DFT results

Compound & Space group & Functional & Permittivity at 633 nm (ε1) & Permittivity at 633 nm (ε2) \\
\hline
Sr$_{2}$Rh$_{4}$InAs$_{3}$ & P-4m2 & r2SCAN & -4.3 & 15 \\